[MACE-MPA-0 (machine-learned potential)] Ca₂OSnSr [P4/mmm]: B_0 = 56 GPa
[MACE-MPA-0 (machine-learned potential)] BaRu2O6 [P-31m]: B_0 = 83 GPa
[DFT (PBEsol)] Bi2CuO4 [P4/ncc]: B_0 = 65 GPa
[r2SCAN meta-GGA] CGeLaMn₂ [Cmcm]: B_0 = 87 GPa
[r2SCAN+U] corkite (Fe₃H₆O₁₄PPbS): B_0 = 73 GPa
[r2SCAN meta-GGA] Li4(O2)9 [P21/c]: B_0 = 12 GPa
[r2SCAN meta-GGA] AgAs₄Ba₂Cu₃ [P4̄m2]: B_0 = 74 GPa
[r2SCAN meta-GGA] Al₂IrRh [Fm3̄m]: B_0 = 233 GPa
[r2SCAN meta-GGA] CuSbYb [P6₃/mmc]: B_0 = 63 GPa
[Stillinger-Weber (force field)] STe₄Zn₅ [Imm2]: B_0 = 69 GPa
[r2SCAN meta-GGA] AlCaIr₂Ti [I4̄m2]: B_0 = 135 GPa
[DFT (PBEsol)] AlCaGePd [R3m]: B_0 = 69 GPa